Simulation summary

## monoclinic intermetallic ZrAu3Zn in C2/m
r2SCAN meta-GGA results
mean interband ε2 from 800 to 2500 nm: 31

## Zr5CoRu4 in P4/mmm
r2SCAN meta-GGA results
mean interband ε2 from 800 to 2500 nm: 28

## orthorhombic Y2FeIr4B4 (yttrium iron iridium boride) in Fmmm
r2SCAN meta-GGA results
mean interband ε2 from 800 to 2500 nm: 21

## ZrCoIn5 in P4/mmm
r2SCAN meta-GGA results
mean interband ε2 from 800 to 2500 nm: 26